Computed values

According to HSE06+D3(BJ), C10H12N2O8S2 (space group P-1) has a conventional cell volume (34 atoms) of 352.4 Å³.
At the SevenNet-l3i5 (machine-learned potential) level, MgGdPtGe2 (space group I-4m2) shows a volume of the unit cell of 192.6 Å³, a number of atoms in the cell of 10 and a volume per atom of 19.26 Å³.
According to r2SCAN+U, VO(PO4) (vanadyl phosphate) (space group P4/nmm) has a unit cell volume (14 atoms) of 164.9 Å³.
At the r2SCAN-L level, Sr2Au3Ge (space group R-3m) shows a unit cell volume (hexagonal axes) of 417.5 Å³ and a number of atoms in the cell of 18.